According to r²SCAN, La3Mg4Lu in P4/mmm has a unit-cell volume (Z = 1) of 239.3 Å³.

At the r²SCAN level, Ca9Ge2S8 in Cm shows a cell volume V (Z = 4) of 1795 Å³ and a volume per atom of 23.62 Å³.